crystal  symmetry  system  theory  remark  result
Sc2CoGaGe  C2/m  -  PBEsol  -  enthalpy of formation -0.72 eV/atom
Al0.91Si0.09O1.545 glass  -  -  r²SCAN+rVV10  a learned potential made the glass  mean Born charge of Al 2.79 e; mean Born charge of O -1.83 e; mean Born charge of Si 3.18 e
TiSnF6  C2/m  -  HSE06  -  calculated band-gap energy 3.80 eV
BaTeS2  Imm2  -  r²SCAN+rVV10 and r²SCAN  -  main Raman peak position 52 cm^-1; percentage contribution of the strongest mode to the total integrated Raman intensity 49; absolute Raman efficiency of the dominant peak 8700 ×10⁻⁹ per cm per sr; total Raman scattering efficiency 18000 ×10⁻⁹ per cm per sr; average high-frequency dielectric constant ε∞ 5.73
ordered LaAuSn0.5Ge0.5  P3m1  -  r2SCAN  -  plasmonic figure of merit −ε′/ε″ at 633 nm 0.09; solar-weighted absorptance of an optically thick sample 45 %; visible light transmittance of a 10 nm film 29 %; width of the hyperbolic frequency range 0.00 eV; mean imaginary part of the interband dielectric function from 800 to 2500 nm 25
NiP2O6  C2/c  -  r²SCAN+U  -  hole eff. mass (8° from c) 7.4 m0; hole effective mass along b 8.6 m0; effective hole mass along a direction tilted 8° from the normal to the b–c plane 14 m0
Ag2B  P63/mmc  -  AM05  doubtful: it includes the strain energy of another functional's geometry  enthalpy of formation 0.71 eV/atom
Li2NpSnBr8  P-1  -  r²SCAN+U  -  average volume per atom 32.8 Å3/atom
NbCd3  Pm-3m  -  r2SCAN  -  interband contribution to ε2 at 3 eV 11; interband contribution to ε2 at 5 eV 21
cubic TiNiSn(110) on a hexagonal SrIn2P2(10-10) substrate  -  -  r²SCAN+rVV10 with HSE06 band edges  -  valence band offset ΔEv (positive if lower in the substrate) -0.446 eV; conduction band offset ΔEc (positive if lower in the substrate) -0.853 eV
Ba3GaN3  P63/m  -  r2SCAN  -  calculated density 5.42 g cm⁻³; formation energy with respect to competing phases -11 meV atom⁻¹; cohesive energy (E_coh) 4.02 eV/atom
Ta5W2  C2/m  -  r²SCAN+SOC  -  calculated band-gap energy 0.00 eV
ordered Mg0.5Cd0.5S  P3m1  (10-10) in-plane biaxial strain of +1%  PET-OMAD-S (machine-learned potential)  -  strain energy 1.099 meV atom⁻¹; average in-plane stress (tensile positive) 0.743 GPa
In2MoO6  P42/mnm  F on O's site, site 4f at 0.28 0.28 0  r²SCAN with HSE06 band edges  further charges may be stable; Its formation energy is below zero at every Fermi level, so either the crystal takes up this defect in bulk, or a competing phase that would limit it isn't listed  ZPL for capture of a valence-band hole (initial charge state 0) 2.16 eV; Franck-Condon shift dFC for capture of a hole by a center of charge 0 0.61 eV; avg. phonon energy (h⁺ capture at q = 0) 80 meV; lower-bound estimate of the Huang–Rhys parameter S for hole trapping in charge state 0 7.6; classical barrier for nonradiative hole capture in charge state 0 0.99 eV; emission peak energy for radiative hole capture in charge state 0 1.55 eV
Ba2Bi2O2S3  C2/m  -  HSE06  -  calculated direct band gap 2.33 eV; calculated Eg (with SOC) 1.81 eV; calculated minimum direct band gap with spin-orbit coupling 1.87 eV
TbCu2In  Fm-3m  -  r2SCAN  -  shear modulus 44 GPa; elastic modulus 114 GPa
Fe3Be2Si3  P4/mmm  -  PBEsol  -  average volume per atom 9.7 Å3/atom
B2 MnNi  Pm-3m  -  r2SCAN  -  Mn-projected ⟨ωph⟩ 216 cm^-1; Ni-projected ⟨ωph⟩ 198 cm^-1
α-ZnP2O6  C2/c  substitutional fluorine on the oxygen site (FO), at (0.15, 0.26, 0.19), Wyckoff 8f  r²SCAN with HSE06 band edges  -  transition level ε(+/-) measured from the VBM 4.84 eV; transition level ε(+/-) measured down from the CBM 2.24 eV
CaScPd2Al4  Amm2  -  r2SCAN  -  zz component of the Ca electric-field-gradient tensor in its principal axis system 2.34 ×10²¹ V/m²; Ca-site field-gradient asymmetry parameter 0.92; unsigned quadrupole coupling constant (QCC) of Ca 2.31 MHz; highest Ca NQR frequency 0.450 MHz; zz component of the Sc electric-field-gradient tensor in its principal axis system -3.26 ×10²¹ V/m²; Sc-site field-gradient asymmetry parameter 0.94
Y2CBr2  R-3m  -  r²SCAN+rVV10  -  bulk modulus B0 41 GPa
BaH2S4  P2_1  -  rev-vdW-DF2  -  barrier height for layer gliding 12.66 meV Å⁻²; sliding barrier ΔE_slide (larger value if there are two inequivalent gaps) 12.66 meV Å⁻²
ThSi2-type YSi2  -  (001) in-plane biaxial strain of +1.2%  r2SCAN  -  out-of-plane strain ε⊥ for the (001) orientation -1.809 %
BaInAsO  Pmc2_1  -  r²SCAN+rVV10 and r²SCAN  -  electron Fröhlich coupling constant 0.800; stabilisation energy of the electron polaron 27 meV; polaron effective mass m*p (electron) 0.27 m0; hole Fröhlich coupling constant 1.31; stabilisation energy of the hole polaron 43 meV; hole effective mass including the polaron correction 0.76 m0
Pd5PtAl2  Pbam  -  r2SCAN  -  average volume per atom 14.5 Å3/atom
Ca4Pt3Au  P4/mmm  -  r2SCAN  -  abs. cross section per particle volume (small sphere in water, 400–700 nm) 28 μm²/μm³; abs. cross section per particle volume (small sphere in water, 700–1350 nm) 4.0 μm²/μm³
(0 0 1) Ca2Fe7O11 surface  C2/m  CaO-terminated, with O and Fe beneath, from the bulk band edges  r2SCAN  -  surface EA 2.12 eV
Sr3InGa  C2/m  -  r2SCAN  -  zz component of the In electric-field-gradient tensor in its principal axis system -10.5 ×10²¹ V/m²; In-site field-gradient asymmetry parameter 0.69; unsigned quadrupole coupling constant (QCC) of In 196 MHz; highest In NQR frequency 31.4 MHz; zz component of the Ga electric-field-gradient tensor in its principal axis system -1.73 ×10²¹ V/m²; Ga-site field-gradient asymmetry parameter 0.42
Pt8Au  Immm  -  r2SCAN  -  Pt 5d orbital occupancy per atom 8.9; occupied Pt 5d band centre relative to EF -3.26 eV; Au 5d orbital occupancy per atom 9.7; occupied Au 5d band centre relative to EF -4.42 eV
Ba2CuTeO6  I4/mmm  substitutional selenium on the tellurium site (SeTe), site fraction 1/4  r2SCAN  -  net μ_spin per cell 3.999 Bohr magnetons; max. atomic spin moment ms 0.698 Bohr magnetons
Sr2Bi2Se5  P-3m1  -  HSE06  -  calculated band-gap energy 1.14 eV
Ra2GaGeN  P2_1/m  -  r²SCAN+rVV10  -  hole effective mass along b 0.094 m0; hole eff. mass (2° from c) 1.2 m0; effective hole mass along a direction tilted 2° from the normal to the b–c plane 23 m0